DFT results

Cr2GaN (R3m, No. 160) | DFT-PBEsol | magnetic moment: 0.15 μB/atom
KCoInCl6 (C2, No. 5) | r2SCAN+U+rVV10 | electron density of states mass: 15 m_e | effective density of conduction states at 300 K: 1.4e+21 per cm³ | distance to the next conduction band of its spin: 0.54 eV | hole mass: 12 m_e | hole density of states mass: 10 m_e | effective density of valence states at 300 K: 7.9e+20 per cm³
spinel NiRh2S4, S interstitial migration, path: the easiest | r2SCAN on a learned potential's paths | migration barrier: 0.49 eV
Cu3Co(PO4)4 (0 1 0) surface (Pm, No. 6), top layer 1.5 O (out of 2 O), then CuCoP2O4 | DFT (r2SCAN) | work function: 7.57 eV